First-principles data

r²SCAN run on Bi₂O₅Te (Aem2) finished: refractive index n_a (E ∥ a) = 2.240, refractive index for light polarized along the b axis = 2.266, refractive index n_c (E ∥ c) = 2.305; vs experiment: refractive index 2.36 (smirnite, at 589 nm, middle principal value)
r2SCAN+U run on perovskite gadolinium manganite finished: u_rms(Gd) along a at 298 K = 0.065 Å, square root of the b-axis mean-square displacement of Gd at 298 K = 0.069 Å, Gd c-axis RMS displacement at 298 K = 0.070 Å, u_rms(Mn) along a at 298 K = 0.071 Å, square root of the b-axis mean-square displacement of Mn at 298 K = 0.059 Å, Mn c-axis RMS displacement at 298 K = 0.061 Å
vdW-DF2 run on Pt₃Fe (P6₃/mmc), neutral hydrogen interstitial (Hᵢ), supercell of 24 atoms finished: density of states N(E) averaged over approximately E_F ± 0.4 eV = 1.069 states/eV per atom, near-E_F spin polarization = -33.73 %, total magnetic moment per cell = 25 μB, maximum site-projected spin moment = 3.016 μB
r2SCAN + spin-orbit coupling run on Co2Pd3 (R-3m) finished: spin magnetization = 0.82 T